- monoclinic hafnium oxide, pair made of a Cu interstitial defect and a Mg atom occupying a Hf lattice site (Cu_{i}–Mg_{Hf}): PBE0 binding energy Eb (Mg_{Hf}⁰ + Cu_{i}²⁺ -> (Mg_{Hf}–Cu_{i})²⁺, isolated defects minus complex) 0.67 eV, binding energy Eb (Mg_{Hf}⁻ + Cu_{i}²⁺ -> (Mg_{Hf}–Cu_{i})⁺, isolated defects minus complex) 2.05 eV, binding energy Eb (Mg_{Hf}²⁻ + Cu_{i}²⁺ -> (Mg_{Hf}–Cu_{i})⁰, isolated defects minus complex) 1.96 eV, binding energy Eb (Mg_{Hf}²⁻ + Cu_{i}⁺ -> (Mg_{Hf}–Cu_{i})⁻, isolated defects minus complex) 1.22 eV, binding energy Eb (Mg_{Hf}²⁻ + Cu_{i}⁻ -> (Mg_{Hf}–Cu_{i})³⁻, isolated defects minus complex) 0.26 eV
- wurtzite ZnO (P63mc), S on O's site next to interstitial Zn: PBE0 binding energy Eb (S_{O}⁰ + Zn_{i}²⁺ -> (S_{O}–Zn_{i})²⁺, isolated defects minus complex) 0.24 eV
- wurtzite GaN (P63mc), Mn on Ga's site next to interstitial N: HSE06 binding energy Eb (Fermi level at the valence band maximum, isolated defects minus complex) -0.23 eV, binding energy Eb (Fermi level in the middle of the gap, isolated defects minus complex) 1.66 eV, binding energy Eb (Fermi level at the conduction band minimum, isolated defects minus complex) 0.67 eV, binding energy Eb (neutral defects, isolated defects minus complex) 2.05 eV
- HZO (Pc), pair made of a La atom occupying a Zr lattice site and an Al atom occupying a Hf lattice site (La_{Zr}–Al_{Hf}), ordered alloy structure: r2SCAN (remark: Al_Hf–La_Zr can rearrange into a lower defect) binding energy Eb (Al_{Hf}⁻ + La_{Zr}⁻ -> (Al_{Hf}–La_{Zr})²⁻, isolated defects minus complex) 0.12 eV